First-principles data

Calculations on Ir1 La2 Sn8 (space group P4/mmm) with DFT-r2SCAN yield a reflectance (450 nm) of 63 %, a reflectance (550 nm) of 65 %, a reflectance (633 nm) of 65 % and a reflectance (650 nm) of 67 %.
With DFT-r2SCAN, we obtain for Ag1 La1 (space group Cmcm) a reflectance (450 nm) of 44 %, a reflectance (550 nm) of 53 %, a reflectance (633 nm) of 63 % and a reflectance (650 nm) of 64 %.
With DFT-r2SCAN, we obtain for V5 W11 (space group P4/mmm) a reflectance (450 nm) of 54 %, a reflectance (550 nm) of 54 %, a reflectance (633 nm) of 58 % and a reflectance (650 nm) of 58 %.
Calculations on Ni1 Pd1 Te3 (space group Pm) with DFT-r2SCAN yield a reflectance (450 nm) of 59 %, a reflectance (550 nm) of 63 %, a reflectance (633 nm) of 67 % and a reflectance (650 nm) of 67 %.
With DFT-r2SCAN, we obtain for Zr2CuAuGa2 (space group P3m1) a reflectance (450 nm) of 49 %, a reflectance (550 nm) of 52 %, a reflectance (633 nm) of 53 % and a reflectance (650 nm) of 53 %.
With DFT-r2SCAN, we obtain for Au2 Ni1 Zn4 (space group I4/mmm) a reflectance (450 nm) of 57 %, a reflectance (550 nm) of 63 %, a reflectance (633 nm) of 69 % and a reflectance (650 nm) of 72 %.
Calculations on Cu1 Mn2 Sb3 (space group P$\bar{4}$m2) with DFT-r2SCAN yield a reflectance (450 nm) of 59 %, a reflectance (550 nm) of 52 %, a reflectance (633 nm) of 62 % and a reflectance (650 nm) of 63 %.
Calculations on Au11 Ba1 Ge1 (space group C2/m) with DFT-r2SCAN yield a reflectance (450 nm) of 50 %, a reflectance (550 nm) of 62 %, a reflectance (633 nm) of 67 % and a reflectance (650 nm) of 67 %.
Calculations on Sr2PtGaN (space group P21/m) with DFT-r2SCAN yield a reflectance (450 nm) of 31 %, a reflectance (550 nm) of 25 %, a reflectance (633 nm) of 37 % and a reflectance (650 nm) of 38 %.
Calculations on La1 Mg4 Pd2 (space group P4$_2$/mnm) with DFT-r2SCAN yield a reflectance (450 nm) of 57 %, a reflectance (550 nm) of 64 %, a reflectance (633 nm) of 64 % and a reflectance (650 nm) of 65 %.
Calculations on Ti3Co2Ni (space group P4/mmm) with DFT-r2SCAN yield a reflectance (450 nm) of 52 %, a reflectance (550 nm) of 45 %, a reflectance (633 nm) of 42 % and a reflectance (650 nm) of 42 %.
Calculations on Au1 Cd3 (space group P6$_3$cm) with DFT-r2SCAN yield a reflectance (450 nm) of 81 %, a reflectance (550 nm) of 77 %, a reflectance (633 nm) of 74 % and a reflectance (650 nm) of 73 %.
With DFT-r2SCAN, we obtain for Ag1 Cu7 (space group Cmmm) a reflectance (450 nm) of 58 %, a reflectance (550 nm) of 68 %, a reflectance (633 nm) of 73 % and a reflectance (650 nm) of 75 %.
Calculations on Ge1 Pd5 Sb1 (space group P4/mmm) with DFT-r2SCAN yield a reflectance (450 nm) of 54 %, a reflectance (550 nm) of 54 %, a reflectance (633 nm) of 57 % and a reflectance (650 nm) of 59 %.
Calculations on As5 Sn6 (space group C2/m) with r2SCAN+rVV10 yield a reflectance (450 nm) of 70 %, a reflectance (550 nm) of 71 %, a reflectance (633 nm) of 69 % and a reflectance (650 nm) of 69 %.
With DFT-r2SCAN, we obtain for ordered In$_{0.75}$Ga$_{0.25}$ (space group P4/mmm) a reflectance (450 nm) of 90 %, a reflectance (550 nm) of 90 %, a reflectance (633 nm) of 89 % and a reflectance (650 nm) of 89 %.